DFT results

Crystal & Space group & Method & Result \\
\hline
BaRh3Ge2 & P6/mmm & DFT (r2SCAN) & volume of the conventional unit cell 109.7 Å³; number of atoms in the cell 6 \\
CrFe4B2Si & I4/mcm & PET-OMat-S (machine-learned potential) & unit-cell volume 312.7 Å³; number of formula units Z 4 \\
Au3Sb2 & Ibam & DFT (r2SCAN) & unit cell volume (Z = 4) 450.8 Å³ \\
aluminium & I-43d & DFT (LDA) & volume of the unit cell (12 atoms) 204.1 Å³ \\
Cs2NaV3F12 & R-3 & r²SCAN+U & cell volume (hexagonal axes, 54 atoms) 884.0 Å³; volume per atom 16.37 Å³ \\
HfTi3Sn2 & P3m1 & DFT-PBEsol & volume of the conventional unit cell 222.2 Å³; number of formula units Z 2 \\
TiCoB2 & P2_1/c & DFT-PBEsol & unit cell volume (16 atoms) 143.1 Å³ \\
Hf3Zr3WN7 & I4mm & PET-OMAD-S (machine-learned potential) & volume of the conventional unit cell 317.3 Å³; number of atoms in the cell 28 \\
Ba3Ga4Si2 & C2/m & DFT (r2SCAN) & volume of the conventional unit cell 494.4 Å³; number of formula units Z 2 \\
In4GaN5 & R-3m & DFT-PBEsol & unit-cell volume (hexagonal axes) 357.6 Å³; number of formula units Z 3 \\
Ti7RuS24 & Cm & r²SCAN+rVV10 & volume of the unit cell 1195 Å³; number of atoms in the cell 64 \\
ordered In0.625Al0.375N & P3m1 & PET-MAD-S 1.6 (machine-learned potential) & unit-cell volume 216.7 Å³; number of atoms in the cell 16; volume per atom 13.54 Å³ \\